{"compound": "GaPd5Mg", "space_group": "P4/mmm", "method": "DFT-r2SCAN", "L*": 81, "a* value": 0.00, "CIELAB b* (+ yellow, − blue)": 4, "C* value in CIELAB color space": 4}
{"compound": "SnGa4Ag5", "space_group": "C2/m", "method": "DFT-r2SCAN", "L*": 93, "a* value": 0.00, "CIELAB b* (+ yellow, − blue)": 2, "C* value in CIELAB color space": 2}
{"compound": "GaRh2Y6", "space_group": "Immm", "method": "DFT-r2SCAN", "L*": 79, "a* value": -3, "CIELAB b* (+ yellow, − blue)": 3, "C* value in CIELAB color space": 5}
{"compound": "Cu4MnMg", "space_group": "F-43m", "method": "DFT-r2SCAN", "L*": 84, "a* value": 4, "CIELAB b* (+ yellow, − blue)": 1, "C* value in CIELAB color space": 4}
{"compound": "ordered Mg0.5Zn2.5Zr2", "space_group": "P4/mmm", "method": "DFT-r2SCAN", "L*": 79, "a* value": 1, "CIELAB b* (+ yellow, − blue)": 0.00, "C* value in CIELAB color space": 1}
{"compound": "Nd2BiN", "space_group": "P4/nmm", "method": "r2SCAN+rVV10", "L*": 68, "a* value": -1, "CIELAB b* (+ yellow, − blue)": -1, "C* value in CIELAB color space": 2}
{"compound": "PtRhNi4", "space_group": "P4/mmm", "method": "DFT-r2SCAN", "L*": 87, "a* value": 2, "CIELAB b* (+ yellow, − blue)": 1, "C* value in CIELAB color space": 2}
{"compound": "BiSc4SbTe2", "space_group": "P2/m", "method": "r2SCAN+rVV10", "L*": 66, "a* value": 0.00, "CIELAB b* (+ yellow, − blue)": -2, "C* value in CIELAB color space": 2}
{"compound": "Al9Ni2Sr", "space_group": "P6/mmm", "method": "DFT-r2SCAN", "L*": 85, "a* value": -2, "CIELAB b* (+ yellow, − blue)": 1, "C* value in CIELAB color space": 2}
{"compound": "SnNiLa", "space_group": "Pnma", "method": "DFT-r2SCAN", "L*": 74, "a* value": 0.00, "CIELAB b* (+ yellow, − blue)": -2, "C* value in CIELAB color space": 2}
{"compound": "Ru2HfAl", "space_group": "Fm-3m", "method": "DFT-r2SCAN", "L*": 75, "a* value": -10, "CIELAB b* (+ yellow, − blue)": 14, "C* value in CIELAB color space": 17}
{"compound": "Rh3Sc3GeAs2", "space_group": "P-62m", "method": "DFT-r2SCAN", "L*": 72, "a* value": 0.00, "CIELAB b* (+ yellow, − blue)": -2, "C* value in CIELAB color space": 2}
{"compound": "Cr3YBa2O8", "space_group": "P4/mmm", "method": "r2SCAN+U", "L*": 50, "a* value": -5, "CIELAB b* (+ yellow, − blue)": 0.00, "C* value in CIELAB color space": 5}
{"compound": "Au5Ba6As", "space_group": "Immm", "method": "DFT-r2SCAN", "L*": 69, "a* value": 0.00, "CIELAB b* (+ yellow, − blue)": 16, "C* value in CIELAB color space": 16}
{"compound": "Ag6Au2Zn", "space_group": "C2/m", "method": "DFT-r2SCAN", "L*": 93, "a* value": 1, "CIELAB b* (+ yellow, − blue)": 10, "C* value in CIELAB color space": 10}
{"compound": "Sr2MgAu4Ge3", "space_group": "P-4m2", "method": "DFT-r2SCAN", "L*": 78, "a* value": -5, "CIELAB b* (+ yellow, − blue)": 5, "C* value in CIELAB color space": 7}
{"compound": "NiZr3", "space_group": "P4/mmm", "method": "DFT-r2SCAN", "L*": 83, "a* value": 1, "CIELAB b* (+ yellow, − blue)": 8, "C* value in CIELAB color space": 8}
{"compound": "Rh2Co3Ca2B4", "space_group": "Fmmm", "method": "DFT-r2SCAN", "L*": 77, "a* value": 0.00, "CIELAB b* (+ yellow, − blue)": 5, "C* value in CIELAB color space": 5}
{"compound": "Y8Se3S4", "space_group": "C2/m", "method": "DFT-r2SCAN", "L*": 79, "a* value": 1, "CIELAB b* (+ yellow, − blue)": 18, "C* value in CIELAB color space": 18}
{"compound": "RhMnZrHf", "space_group": "F-43m", "method": "DFT-r2SCAN", "L*": 78, "a* value": 2, "CIELAB b* (+ yellow, − blue)": -1, "C* value in CIELAB color space": 2}
{"compound": "Pt2Ca2Ge3", "space_group": "Cmcm", "method": "DFT-r2SCAN", "L*": 73, "a* value": 0.00, "CIELAB b* (+ yellow, − blue)": -1, "C* value in CIELAB color space": 1}
{"compound": "Mo2IrPd", "space_group": "Pmm2", "method": "DFT-r2SCAN", "L*": 82, "a* value": -1, "CIELAB b* (+ yellow, − blue)": -1, "C* value in CIELAB color space": 1}
{"compound": "LaPd4Ga2Al", "space_group": "R-3m", "method": "DFT-r2SCAN", "L*": 80, "a* value": 5, "CIELAB b* (+ yellow, − blue)": 16, "C* value in CIELAB color space": 17}
{"compound": "BiSc6As2Se3", "space_group": "C2/m", "method": "DFT-r2SCAN", "L*": 63, "a* value": -1, "CIELAB b* (+ yellow, − blue)": -3, "C* value in CIELAB color space": 3}